First-principles data

O3-NaScO$_{2}$, at p = 2 GPa by HSEsol -> calculated E$_{g}$ 5.80 eV
BaSb$_{2}$O$_{6}$ (space group #162) by HSE06@PBE -> calculated E$_{g}$ 4.72 eV
ordered K$_{0.5}$Na$_{0.5}$VO$_{3}$ (space group #148) by r²SCAN -> density ρ 3.47 g/cm3, decomposition energy (negative if stable) 99 meV per atom, cohesive energy 5.27 eV per atom
Au/1-layer MgS/InP(110) stack by PBEsol -> log10 of the mid-gap state density 13.57 per eV and cm², work of separation W$_{sep}$ 1.33 J m-2